First-principles data

La2Zr2S7 [Fd-3m] by HSE => cell volume V 2174 Å³, number of formula units Z 8
EuIr3Ge7 [R-3c] by r²SCAN => cell volume V (hexagonal axes) 1128 Å³, number of atoms in the cell 66, volume per atom 17.09 Å³
Pt2Se3Te [P3m1] by vdW-DF-C09 => cell volume V 130.8 Å³, number of formula units Z 1
ScGaO3 [R-3] by GGA-PBEsol => cell volume V (hexagonal axes) 323.1 Å³, number of atoms in the cell 30
Au2Al [I4/mcm] by DFT-LDA => cell volume V 208.0 Å³, number of formula units Z 4
IrSi2 [Cmce] by r²SCAN => cell volume V (24 atoms) 352.7 Å³, volume per atom 14.69 Å³
HfTi2C3 [C2/m] by PET-MAD-S 1.6 (machine-learned potential) => cell volume V 263.7 Å³, number of atoms in the cell 24, volume per atom 10.99 Å³
LaScAgGa [F-43m] by GGA-PBEsol => cell volume V (16 atoms) 365.7 Å³
Sn3Si5 [Cmm2] by DFT-LDA => cell volume V 384.3 Å³, number of formula units Z 2
Y3Mg2Pd2 [Cmmm] by r²SCAN => cell volume V 342.3 Å³, number of atoms in the cell 14
Hf4Ti2OsRu [P4/mmm] by BEEF-vdW => cell volume V 148.4 Å³, number of formula units Z 1, volume per atom 18.55 Å³
Sc3Ta2NbC6 [C2/m] by GGA-PBEsol => cell volume V (Z = 2) 274.7 Å³, volume per atom 11.45 Å³
Dy2Ni2In [Cmmm] by r²SCAN => cell volume V 200.4 Å³, number of atoms in the cell 10
ordered TiGe0.5Si1.5 [C2] by GGA-PBEsol => cell volume V 171.1 Å³, number of atoms in the cell 12
LaScV2O8 [I-4m2] by MACE-MPA-0 (machine-learned potential) => cell volume V (24 atoms) 336.2 Å³
ordered Hf0.5Zr0.5Si [P4/mmm] by r²SCAN => cell volume V 77.48 Å³, number of atoms in the cell 4